With DFT (r2SCAN), we obtain for MgCdHgZnTe4 [Pm] a volume of the unit cell of 265.4 Å³ and a number of formula units Z of 1.

With DFT (r2SCAN), we obtain for CdF4Tl2 [Pbam] a volume of the conventional unit cell (14 atoms) of 261.8 Å³.

With SCAN+rVV10, we obtain for H4LiNS4W [I-4] a volume of the conventional unit cell of 366.6 Å³, a number of atoms in the cell of 22 and a volume per atom of 16.66 Å³.

Calculations on InGa2Al2P3Sb2 [C2] with DFT (r2SCAN) yield a volume of the conventional unit cell of 986.9 Å³ and a number of formula units Z of 4.

With PBE+U, we obtain for GdIr4Ge12 [Im-3] a conventional cell volume (34 atoms) of 655.5 Å³ and a volume per atom of 19.28 Å³.

With PET-MAD-S 1.6+D3(BJ) (machine-learned potential), we obtain for alpha-As2Te3 [C2/m] a volume of the conventional unit cell of 585.8 Å³ and a number of formula units Z of 4.

With DFT (r2SCAN), we obtain for CoMoNi [P3m1] (remark: doubtful) a cell volume of 37.81 Å³ and a number of atoms in the cell of 3.

Calculations on MoP [P-6m2] with DFT-PBEsol yield a conventional cell volume (Z = 1) of 28.30 Å³ and a volume per atom of 14.15 Å³.

With PBE+U, we obtain for CoCu6O4 [P4_2/nmc] a cell volume V of 266.2 Å³, a number of atoms in the cell of 22 and a volume per atom of 12.10 Å³.

With DFT (r2SCAN), we obtain for GaInTe4Tl2 [I-42m] a conventional cell volume (16 atoms) of 527.8 Å³ and a volume per atom of 32.99 Å³.

Calculations on Fe5GeTa4 [P4/mmm] with DFT (r2SCAN) yield a volume of the unit cell (Z = 1) of 141.7 Å³.

With PET-OMat-S (machine-learned potential), we obtain for CdI3K [Pm-3m] a conventional cell volume (Z = 1) of 215.6 Å³ and a volume per atom of 43.13 Å³.

Calculations on fluorite IrO2 [Fm-3m] with DFT (LDA) yield a unit-cell volume (12 atoms) of 115.1 Å³.

With r2SCAN+rVV10, we obtain for F8PtSn [C2] a conventional cell volume (20 atoms) of 241.0 Å³.

Calculations on La2YAl2 [Immm] with DFT (r2SCAN) yield a cell volume of 284.7 Å³ and a number of formula units Z of 2.

Calculations on TiIr4Al [F-43m] with MACE-MPA-0 (machine-learned potential) yield a conventional cell volume of 384.4 Å³ and a number of formula units Z of 4.

With r2SCAN+U, we obtain for Ba2CuO6Pt [P-3m1] a unit-cell volume of 143.7 Å³ and a number of formula units Z of 1.

With DFT (r2SCAN), we obtain for Br3Cl3Cs2Pb2 [Fmmm] a unit cell volume of 1563 Å³, a number of formula units Z of 4 and a volume per atom of 39.09 Å³.

Calculations on K2HN [R3m] with DFT (r2SCAN) yield a volume of the conventional unit cell (hexagonal axes) of 246.3 Å³, a number of atoms in the cell of 12 and a volume per atom of 20.52 Å³.

Calculations on Al2FeMn [Fm-3m] with optPBE-vdW yield a volume of the conventional unit cell of 199.1 Å³, a number of atoms in the cell of 16 and a volume per atom of 12.44 Å³.

With DFT-PBEsol, we obtain for AuNa2 [I4/mcm] a conventional cell volume (12 atoms) of 295.3 Å³ and a volume per atom of 24.61 Å³.

Calculations on BrF3K2Pd [Amm2] with r2SCAN+D3(BJ) yield a conventional cell volume of 274.1 Å³ and a number of atoms in the cell of 14.

Calculations on Cu9K2S8 [Immm] with DFT (r2SCAN) yield a cell volume (38 atoms) of 677.9 Å³.

With PBE+D3(BJ), we obtain for B4N3Sb [P-6m2] a cell volume V of 102.1 Å³, a number of atoms in the cell of 8 and a volume per atom of 12.76 Å³.